Simulation summary

TiMoC (P3m1) | GGA-PBEsol (remark: doubtful: the cell is unstable against strain in DFT) | C$_{11}$: 423.4 GPa | C$_{12}$: 160.7 GPa | C$_{13}$: 123.2 GPa | C$_{33}$: 415.7 GPa | C$_{44}$: 4.97 GPa